[PBEsol+DMFT] Cu2MoSe4 (space group Aem2): Sommerfeld constant = 12.999 mJ/(mol K²)
[r2SCAN+rVV10] a-TiO2–Al2O3 (90.7 mol% TiO2, 9.3 mol% Al2O3) (remark: a learned potential made the glass): S_vib(300 K) = 1.95 k_B per atom, zero-point vibrational energy (ZPVE) = 77.6 meV atom⁻¹
[PBEsol+DMFT] InNi5(100) surface (space group No. 65), 3.6 Å thick layer: Sommerfeld constant = 189.24 mJ/(mol K²)
[r²SCAN] AlNi2Tm2 (space group No. 71): energy above hull (E_hull) = 0.0 meV atom⁻¹, electronic density of states at the Fermi level N(E_F) = 0.54 per eV per atom, γ_bare = 6.30 mJ/(mol K²), density = 9.00 g/cm3
[r2SCAN, harmonic] Ca2O3Ra (space group No. 164): r2SCAN first phonon gap ω_top/ω_bottom (no gap = 1) = 1, zero-point energy E_ZP from r2SCAN phonons = 42.4 meV atom⁻¹, vibrational contribution to the entropy at 298 K using the r²SCAN functional = 165.6 J/(mol K)
[r²SCAN] BaGe2Mg (space group No. 62): energy above hull (E_hull) = 49 meV atom⁻¹, atomisation energy per atom = 3.41 eV per atom, electronic density of states at the Fermi level N(E_F) = 0.17 per eV per atom, γ_bare = 1.60 mJ/(mol K²), density = 4.92 g/cm3
[r2SCAN+rVV10] SrCaY2Te4 (space group P2/m): energy above hull (E_hull) = 38 meV atom⁻¹, atomisation energy per atom = 4.60 eV per atom, electronic density of states at the Fermi level N(E_F) = 0.44 per eV per atom, γ_bare = 8.32 mJ/(mol K²), density = 5.43 g/cm3, SOC-corrected formation energy = -1.734 eV per atom
[r²SCAN] Ga-jadeite (GaNaO6Si2): phonon entropy at 50 K = 5 J/(mol K), phonon entropy at 100 K = 28 J/(mol K), phonon entropy at 200 K = 91 J/(mol K), phonon entropy at 298 K = 149 J/(mol K), phonon entropy at 600 K = 285 J/(mol K), phonon entropy at 1000 K = 402 J/(mol K)
[r²SCAN] PtSe5Y6 (space group No. 12): energy above hull (E_hull) = 0.0 meV atom⁻¹, atomisation energy per atom = 5.54 eV per atom, electronic density of states at the Fermi level N(E_F) = 0.26 per eV per atom, γ_bare = 7.3 mJ/(mol K²), density = 6.34 g/cm3, SOC-corrected formation energy = -1.954 eV per atom
[r2SCAN+rVV10] Rb3Ag2PbCl9 (space group P-3m1): energy above hull (E_hull) = 37 meV atom⁻¹, atomisation energy per atom = 3.06 eV per atom, electronic density of states at the Fermi level N(E_F) = 0.35 per eV per atom, γ_bare = 12.2 mJ/(mol K²), density = 3.92 g/cm3, SOC-corrected formation energy = -1.462 eV per atom
[PBEsol+DMFT] LaIrRhSnP (space group P4/nmm), (100) surface, 6.2 Å film: Sommerfeld constant = 4.960 mJ/(mol K²)
[r²SCAN] NNb2Pt (space group No. 63): energy above hull (E_hull) = 49 meV atom⁻¹, atomisation energy per atom = 6.81 eV per atom, electronic density of states at the Fermi level N(E_F) = 0.43 per eV per atom, γ_bare = 4.04 mJ/(mol K²), density = 12.03 g/cm3, SOC-corrected formation energy = -0.974 eV per atom
[r²SCAN] Ba3IrLiO6 (space group No. 15): phonon entropy at 50 K = 26 J/(mol K), phonon entropy at 100 K = 87 J/(mol K), phonon entropy at 200 K = 199 J/(mol K), phonon entropy at 298 K = 285 J/(mol K), phonon entropy at 600 K = 460 J/(mol K), phonon entropy at 1000 K = 595 J/(mol K)
[r²SCAN] Ca2Lu2Sn2O (space group I4/mmm): energy above hull (E_hull) = 0.0 meV atom⁻¹, atomisation energy per atom = 4.70 eV per atom, electronic density of states at the Fermi level N(E_F) = 0.06 per eV per atom, γ_bare = 1.05 mJ/(mol K²), density = 6.51 g/cm3, SOC-corrected formation energy = -1.531 eV per atom
[r²SCAN] Au2EuSi2 (space group No. 139): energy above hull (E_hull) = 0.0 meV atom⁻¹, atomisation energy per atom = 4.26 eV per atom, electronic density of states at the Fermi level N(E_F) = 0.47 per eV per atom, γ_bare = 5.55 mJ/(mol K²), density = 10.41 g/cm3, SOC-corrected formation energy = -0.607 eV per atom
[PBEsol+DMFT] CoGe2 (space group No. 58), in the unit cell of IrGe2: Sommerfeld constant = 8.046 mJ/(mol K²)
[PBEsol+DMFT] AuCo2CuNiPt3 (space group No. 2): Sommerfeld constant = 170.08 mJ/(mol K²)
[PBEsol+DMFT] CaRhSn5 (space group No. 123): Sommerfeld constant = 5.761 mJ/(mol K²)
[r²SCAN] Ge2SrZn2 (space group No. 139): energy above hull (E_hull) = 0.0 meV atom⁻¹, atomisation energy per atom = 2.92 eV per atom, electronic density of states at the Fermi level N(E_F) = 0.17 per eV per atom, γ_bare = 1.95 mJ/(mol K²), density = 5.96 g/cm3
[r²SCAN] Lu2Ru3Si5 (space group No. 128): energy above hull (E_hull) = 0.0 meV atom⁻¹, atomisation energy per atom = 5.95 eV per atom, electronic density of states at the Fermi level N(E_F) = 0.22 per eV per atom, γ_bare = 5.2 mJ/(mol K²), density = 8.48 g/cm3
[PBEsol+DMFT] MoRh2Zn (space group No. 139), in the unit cell of TaRh2Zn: Sommerfeld constant = 12.356 mJ/(mol K²)
[r²SCAN] Ag3CuLa4 (space group No. 123): energy above hull (E_hull) = 21 meV atom⁻¹, atomisation energy per atom = 3.75 eV per atom, electronic density of states at the Fermi level N(E_F) = 0.79 per eV per atom, γ_bare = 14.96 mJ/(mol K²), density = 7.29 g/cm3
[PET-OMAD-S (machine-learned potential)] B1 MgTe: mean linear expansion coefficient α at 300 K = 14.14 ppm/°C, average Grüneisen parameter at 300 K = 1.394, isobaric heat capacity C_p at T = 300 K = 48.94 J/(mol K), absolute entropy at 298.15 K = 80.68 J/(mol K); vs experiment: MgTe (phase not stated): standard entropy 74.5 J/(mol K) (298 K)
[r2SCAN+rVV10] As3Sr2 (space group No. 52): energy above hull (E_hull) = 56 meV atom⁻¹, atomisation energy per atom = 3.65 eV per atom, electronic density of states at the Fermi level N(E_F) = 0.25 per eV per atom, γ_bare = 2.95 mJ/(mol K²), density = 4.97 g/cm3
[r²SCAN] IrNi2 (space group No. 71): energy above hull (E_hull) = 33 meV atom⁻¹, atomisation energy per atom = 5.46 eV per atom, electronic density of states at the Fermi level N(E_F) = 0.84 per eV per atom, γ_bare = 5.94 mJ/(mol K²), density = 14.28 g/cm3, SOC-corrected formation energy = 0.007 eV per atom
[r²SCAN] alpha-AlH3: phonon entropy at 50 K = 0.8 J/(mol K), phonon entropy at 100 K = 4.4 J/(mol K), phonon entropy at 200 K = 16.0 J/(mol K), phonon entropy at 298 K = 28.4 J/(mol K), phonon entropy at 600 K = 64.8 J/(mol K), phonon entropy at 1000 K = 103.6 J/(mol K); vs experiment: standard entropy 30 J/(mol K) (single crystal, 298 K)
[a learned potential, quasi-harmonic to first order, at constant pressure, without any electrons' part, on a structure that the potential relaxed and DFT didn't] AsFeLiO4 (space group No. 20): constant-pressure heat capacity at 300 K from a machine-learning potential = 126.7 J/(mol K)
[r2SCAN+rVV10] Ag2MgSiTe4 (space group No. 121): phonon entropy at 50 K = 74.4 J/(mol K), phonon entropy at 100 K = 155.2 J/(mol K), phonon entropy at 200 K = 268.0 J/(mol K), phonon entropy at 298 K = 341.6 J/(mol K), phonon entropy at 600 K = 477.6 J/(mol K), phonon entropy at 1000 K = 578.4 J/(mol K)
[r2SCAN+rVV10] Te (space group No. 221): energy above hull (E_hull) = 66 meV atom⁻¹, atomisation energy per atom = 2.44 eV per atom, electronic density of states at the Fermi level N(E_F) = 0.54 per eV per atom, γ_bare = 1.27 mJ/(mol K²), density = 6.64 g/cm3, SOC-corrected formation energy = 0.061 eV per atom; vs experiment: Te (A8, P3121): density 6.23 g/cm³ (X-ray); Te (P3121): cohesive energy 197 kJ/mol, or 2.04 eV per atom (heat of atomisation); Te (amorphous): formation enthalpy 2.7 kcal/mol (298 K, amorphous precipitate)
[GGA-PBEsol] WC-type VN (space group P-6m2): mean linear expansion coefficient α at 300 K = 4.436 ppm/°C, average Grüneisen parameter at 300 K = 1.481, isobaric heat capacity C_p at T = 300 K = 32.78 J/(mol K), absolute entropy at 298.15 K = 20.40 J/(mol K); vs experiment: VN (Fm-3m): heat capacity 9.08 cal/(mol K) (298.15 K, low-temperature calorimetry), standard entropy 37.3 J/(mol K) (298 K); VN (fcc, Fm-3m): linear thermal expansion coefficient 8.1 10⁻⁶/K
[r²SCAN] AuCuGa4 (space group No. 123): heat capacity at constant volume (50 K) = 57.0 J/(mol K), heat capacity at constant volume (100 K) = 109.2 J/(mol K), heat capacity at constant volume (200 K) = 137.4 J/(mol K), heat capacity at constant volume (298 K) = 144.0 J/(mol K), heat capacity at constant volume (600 K) = 148.2 J/(mol K), heat capacity at constant volume (1000 K) = 149.4 J/(mol K)
[PBEsol+DMFT] FeNi2Te4 (space group C2/m), -1% biaxial strain in the (100) plane: Sommerfeld constant = 17.941 mJ/(mol K²)